Compound & Space group & Method & Result \\
\hline
LiNdTiO4 & P4/nmm & HSE06 & unit cell volume 166.5 Å³; number of atoms in the cell 14 \\
orthorhombic LaSbO$_4$ & Cmmm & PET-OMAD-S (machine-learned potential) & unit-cell volume (12 atoms) 181.2 Å³ \\